First-principles data

| Crystal | Space group | Case | Theory | Remark | Surface ionisation energy by HSE06 [eV] | Surface electron affinity by HSE06 [eV] |
|---|---|---|---|---|---|---|
| monoclinic TaNdO<sub>4</sub> (010) surface | C2/c | - | HSE06, as a correction to r2SCAN+rVV10 | 4f levels left out | 8.16 | 2.49 |
| fersmite (Nb<sub>2</sub>CaO<sub>6</sub>) | - | (010) slab | HSE06, as a correction to r2SCAN+rVV10 | about 0.6 eV less on a face of like energy | 8.67 | 3.37 |